Simulation summary

With HSE, we obtain for LaBiGa2O6 in R3, No. 146 a unit-cell volume (hexagonal axes) of 355.6 Å³, a number of atoms in the cell of 30 and a volume per atom of 11.85 Å³.
With r²SCAN, we obtain for CaCo3Cu5 in P6/mmm, No. 191 a volume of the unit cell of 250.4 Å³ and a number of atoms in the cell of 18.
With SevenNet-l3i5+D3(BJ) (machine-learned potential), we obtain for In6TeSSe4 in Cm, No. 8 a unit cell volume of 648.7 Å³ and a number of atoms in the cell of 24.
With r²SCAN, we obtain for V3B in Pm-3n, No. 223 a cell volume V of 89.44 Å³ and a number of formula units Z of 2.